Rb2P3 (rubidium phosphide) (Fmmm, orthorhombic) by r2SCAN+rVV10 -> mean on site force constant (Rb) 31 N/m, mean on site force constant (P) 159 N/m
Na3PbIn3Br8 (sodium lead indium bromide) (R-3m, rhombohedral) by r2SCAN+rVV10 -> electron density of states mass 0.54 m_e, effective density of conduction states at 300 K 1e+19 per cm³, distance to the next conduction band 0.38 eV, hole mass 1.0 m_e, hole density of states mass 1.9 m_e, effective density of valence states at 300 K 6.4e+19 per cm³